DFT results

1. MnBPb (P2$_1$/m, monoclinic), spiral order, spins rotating in 90° steps: GGA-PBEsol electronic DOS in a window of about ±0.4 eV centered on the Fermi energy 0.796 states/eV per atom, largest single-site spin moment (m$_{max}$) 2.020 Bohr magnetons, energy relative to the ferromagnetically initialized state 74.89 meV per Mn atom
2. BaGaSn (P$\bar{6}$m2, hexagonal): r²SCAN 5p orbital population per Ba atom (occupied states) 6.0, normalized first moment of the occupied Ba 5p projected density of states about E$_F$ -14.01 eV, 4s orbital population per Ga atom (occupied states) 1.2, normalized first moment of the occupied Ga 4s projected density of states about E$_F$ -6.92 eV, 4p orbital population per Ga atom (occupied states) 2.6, normalized first moment of the occupied Ga 4p projected density of states about E$_F$ -2.77 eV
3. LiCa$_2$Mn$_2$Si$_5$O$_{14}$(OH) (P$\bar{1}$, triclinic): r2SCAN+U unsigned quadrupole coupling constant (QCC) of H 0.103 MHz, highest pure quadrupole resonance frequency of hydrogen 0.082 MHz
4. K$_2$AgAs$_3$Se$_6$ (P2$_1$/c, monoclinic), As$_{Ag}$ center: r2SCAN+rVV10 with HSE06 band edges (remark: further charges may be stable) (2+/0) transition level above the valence band 0.66 eV, (2+/0) transition level below the conduction band 1.48 eV